First-principles data

* As4CaHfLa2 (No. 10): r2SCAN+rVV10 reflectance at 450 nm 34 %, reflectance at 550 nm 37 %, reflectance at 633 nm 38 %, reflectance at 650 nm 38 %
* AsTe (Fm-3m), (111) surface, ending in half a plane of Te over As: r2SCAN+rVV10 work function Φ 4.5 eV
* C2H5KN3O4PS (No. 2): r2SCAN+rVV10 effective mass of holes at 26° to the bc-plane normal 16 m_0, hole mass 3° off [101] 29 m_0
* amorphous germanium-tellurium-selenium (7 at.% Ge, 74 at.% Te and 19 at.% Se): r2SCAN+rVV10 (remark: a learned potential made the glass) density 5.402 g/cm³, Young's modulus 18.285 GPa, mean coordination number (MCN) 2.310, bond length (mean) 2.707 Å, formation energy E_f 0.069 eV per atom
* Ni2Pt2RhRu3 (No. 107): SevenNet-0 (machine-learned potential) (remark: without LO-TO splitting) highest-frequency Γ mode without LO–TO splitting 216 cm^-1
* GaIr2Sr2Zn (No. 72): r²SCAN partial DOS of Sr 4d states at E_F per eV and Sr atom 0.19, partial DOS of Ir 5d states at E_F per eV and Ir atom 0.17, partial DOS of Zn 3d states at E_F per eV and Zn atom 0.008, partial DOS of Ga 4s states at E_F per eV and Ga atom 0.063, partial DOS of Ga 4p states at E_F per eV and Ga atom 0.080
* Ir3Mg2Zr(010) slab (No. 65), slab thickness = 20.1 Å: GGA-PBEsol calculated E_gap 0.0 eV
* Cl6Cs2KU (No. 225): r2SCAN+U energy separation to the next valence band of the same spin 0.00 eV
* Ba3CaO6Sr2 (No. 12): r²SCAN NN Ca–O separation 2.52 Å, NN Sr–O separation 2.60 Å, NN Ba–O separation 2.69 Å
* C2SiTi (No. 160): HSE wavenumber of the lowest-lying optical phonon at the Brillouin zone centre (negative if imaginary) 79.63 cm^-1
* Au5In2Sb2(11-20) slab (No. 164), slab thickness = 8.2 Å: GGA-PBEsol surface energy per unit area 0.6 J/m^2
* B2Ni13Pr3 (No. 191): r²SCAN mean net atomic charge of Pr from Bader analysis 1.50 e, mean net atomic charge of Ni from Bader analysis -0.29 e, mean net atomic charge of B from Bader analysis -0.36 e
* Tutton's salt Tl2Fe(SO4)2·6H2O: HSE magnitude of the largest Fe magnetic moment within atomic spheres 3.49 μ_B
* Ag2ZrF6 (P-31m): SevenNet-l3i5 (machine-learned potential) (remark: without LO-TO splitting) highest-frequency Γ mode without LO–TO splitting 561 cm^-1
* ordered W0.5Mo0.5S2 (No. 187): r2SCAN+rVV10 shifted to the HSE06 gap static refractive index n(0) 3.39, high-frequency dielectric constant 11.5, index of refraction n for 589 nm light 4.16, long-wavelength birefringence 0.755, optical anisotropy Δn (589 nm) 1.541, threshold energy for direct absorption of 1 per micrometer 2.12 eV
* MgRu6V5(001) slab (No. 71), slab thickness = 6.3 Å: MACE-MPA-0 (machine-learned potential) surface energy per unit area 2.5 J/m^2